crystal & space group & system & theory & remark & result \\
\hline
non-crystalline 30Li$_{2}$O·70GeO$_{2}$ & - & - & r2SCAN+rVV10 & a learned potential made the glass & mass per unit volume 3.74 g/cm3 \\
W$_{2}$Mo & P$\bar{3}$m1 & - & r²SCAN & - & imaginary part of the interband dielectric function at 3 eV 23; imaginary part of the interband dielectric function at 5 eV 26 \\
Rb$_{3}$Pa$_{2}$S$_{5}$Br$_{2}$ & I4/mmm & - & r2SCAN+rVV10 & - & computed electronic band gap E$_{g}$ with SOC included 0.00 eV \\
CaMgAl$_{4}$C$_{4}$ & P$\bar{3}$m1 & - & r²SCAN & - & modulus of rigidity (G) 107 GPa; Young's modulus E 256 GPa \\
NbSi$_{2}$ (0001) (P6$_{2}$22)/As$_{2}$S$_{3}$ (010) (P2$_{1}$/c) interface & - & - & r2SCAN+rVV10 & this method failed a lab check: work of separation & interfacial work of separation 1.15 J m-2 \\
MnGeN2 & Pna21 & - & r²SCAN & - & net magnetic moment μ 0.00 Bohr magnetons per atom \\
CsLiCeS3 & P21/m & - & r2SCAN+rVV10 & - & centroid of the occupied S 3p PDOS (E$_{VBM}$ = 0) -1.17 eV \\
MgZnS2 & Cm & electrons & r2SCAN with spin–orbit coupling & - & Seebeck coefficient (1e+18 cm⁻³ doping, 900 K) -458 μV/K; Seebeck coefficient (1e+19 cm⁻³ doping, 900 K) -265 μV/K; Seebeck coefficient (1e+20 cm⁻³ doping, 900 K) -106 μV/K \\
Mg2Cd2TeSe3 & C2 & F on Se's site, site 4c at 0.25 0.24 0.26 & r2SCAN+rVV10 with HSE06 band edges & - & charge-state transition level (+/-) referenced to the VBM 1.78 eV; charge-state transition level (+/-) under the CBM 0.61 eV \\
C$_{16}$H$_{11}$BrO$_{2}$ & P$\bar{1}$ & - & r2SCAN+rVV10 & - & elastic constant C$_{24}$ 1.0 GPa; elastic constant C$_{25}$ -0.6 GPa; elastic constant C$_{26}$ -5.7 GPa; elastic constant C$_{34}$ 0.7 GPa; elastic constant C$_{35}$ 3.1 GPa; elastic constant C$_{36}$ 0.4 GPa \\
BaNi & P6$_{3}$/mmc & lattice fixed to that of BaPt & r²SCAN & - & lowest optical phonon frequency at Γ (imaginary shown as negative) -69.41 cm-1 \\
vertical MgCl$_{2}$/WSi$_{2}$N$_{4}$ heterostructure of monolayers & - & - & r2SCAN+rVV10 with HSE06 band edges & - & barrier height for electrons going from WSi$_{2}$N$_{4}$ to MgCl$_{2}$ 1.16 eV \\
La$_{3}$ScO$_{6}$ & Cmc2$_{1}$ & - & r²SCAN & - & convex hull distance ΔE$_{hull}$ 62 meV per atom; cohesive energy per atom 6.98 eV per atom; theoretical density 5.68 g/cm3 \\
1L SnO contacted by Nb (100) & - & - & r2SCAN+rVV10 & the sheet didn't stay whole & W$_{ad}$ (unrelaxed) 1.938 J m-2; interlayer spacing at the contact 2.59 Å; contact work function 3.639 eV; VL shift on addition of the two-dimensional layer 0.531 eV \\
Ruddlesden–Popper Ba$_{3}$Zr$_{2}$O$_{7}$ & - & zirconium interstitial ($\mathrm{Zr_{i}}$) & r2SCAN with HSE06 band edges & further charges may be stable & E$_{ZPL}$ (hole capture, initial charge +3) 4.02 eV; relaxation energy for hole capture in charge state +3 1.06 eV; average phonon energy for hole capture in charge state +3 64 meV; lower-bound Huang-Rhys factor for capture of a hole by the defect with charge +3 16.6; classical barrier for nonradiative hole capture in charge state +3 2.06 eV; luminescence band maximum for radiative capture of a hole by the defect with charge +3 2.96 eV \\
Co4Al5Si & C2/m & - & r²SCAN & - & imaginary part of the interband dielectric function at 0.5 eV 60; imaginary part of the interband dielectric function at 0.75 eV 37; imaginary part of the interband dielectric function at 1 eV 32; imaginary part of the interband dielectric function at 1.25 eV 24; imaginary part of the interband dielectric function at 1.5 eV 17; imaginary part of the interband dielectric function at 2 eV 10 \\
Ni$_{2}$ScSbO$_{6}$ & R3 & - & r2SCAN+U & - & net magnetic moment μ 0.00 Bohr magnetons per atom \\
ScMo$_{6}$S$_{8}$ & P1 & - & r²SCAN & - & mean atomic volume 18.5 Å^3/atom \\
Mg2Sc2MoWO8 & C2/m & - & HSE06 & not the ground state & computed minimum vertical band gap 1.953 eV; largest atomic spin magnetic moment 1.710 μB \\
Sr$_{2}$YFeO$_{6}$ & Fm$\bar{3}$m & - & PBEsol & not the ground state & lowest optical phonon frequency at Γ (imaginary shown as negative) -132.4 cm-1 \\
ZrRhPtIn & I-4m2 & - & r²SCAN & - & average QTAIM charge of Zr 1.72 e; average QTAIM charge of Rh -0.84 e; average QTAIM charge of Pt -1.32 e; average QTAIM charge of In 0.44 e \\
BeCuAgGeSe$_{4}$ & I$\bar{4}$ & - & r2SCAN+rVV10 & - & formation energy per atom -0.37 eV per atom \\
Ba$_{6}$PdAg & P$\bar{3}$1c & (10$\bar{1}$1) surface plane, top layer Ba, then Ba and Ag and, on the other side, top layer Ba, then Ba and Ba & r²SCAN & - & mean specific surface energy 0.40 J m-2; average tensile surface stress (τ$_{11}$ + τ$_{22}$)/2 0.1 N/m \\
ordered PdIn$_{0.5}$Ga$_{0.5}$ & P4/mmm & - & r²SCAN & - & magnitude of the In quadrupole coupling constant 64.9 MHz; highest zero-field quadrupole resonance frequency of the In nuclei 10.8 MHz; principal component of the electric field gradient at the gallium site 1.03 ×10²¹ V/m²; (V$_{xx}$ − V$_{yy}$)/V$_{zz}$ at the Ga site 0.00; magnitude of the Ga quadrupole coupling constant 4.25 MHz; highest zero-field quadrupole resonance frequency of the Ga nuclei 2.13 MHz \\
bismuth selenide chloride & Pnma & - & r²SCAN & - & theoretical density 6.07 g/cm3; energy above the convex hull of competing phases -25 meV per atom; cohesive energy per atom 2.81 eV per atom \\
cadmium(II) telluride & - & silver dopant on a cadmium site next to a phosphorus dopant on a tellurium site (AgCd–PTe) & HSE06 & the host may rearrange around Ag_Cd–P_Te(0); a lower state of Ag_Cd–P_Te(+1) may be missing & metastable charge-state transition level (+/0) referenced to the VBM 0.13 eV; metastable charge-state transition level (+/0) under the CBM 1.38 eV \\
Ca$_{2}$IrGe$_{2}$ & C2/m & - & r²SCAN & - & color coordinate L* 72; CIELAB a* (+ red, − green) -1; b* value -1; C* value in CIELAB color space 1 \\
Ba$_{2}$S$_{3}$ & I4$_{1}$md & - & r2SCAN and r2SCAN+rVV10 & signs depend on the cell's orientation & ionic contribution to the electro-optic coefficient r$_{33}$ -0.86 pm/V; ionic contribution to the electro-optic coefficient r$_{51}$ 1.61 pm/V; ionic contribution to the electro-optic coefficient r$_{13}$ 0.61 pm/V \\
Bi$_{2}$FeNb$_{3}$O$_{12}$ & Pc & - & r2SCAN+U & - & theoretical density 6.88 g/cm3 \\
Mn5Ge3 & P63/mcm & - & r²SCAN & - & formation energy per atom -0.19 eV per atom \\
BaCu$_{3}$Sn$_{4}$O$_{12}$ & Im$\bar{3}$ & - & r2SCAN+U & - & net magnetic moment μ 0.15 Bohr magnetons per atom \\
Ca6MnN5 & P63/mcm & (10-12) surface, ending in Ca over N, from the bulk band edges & r²SCAN & - & valence band maximum below the vacuum level 2.39 eV \\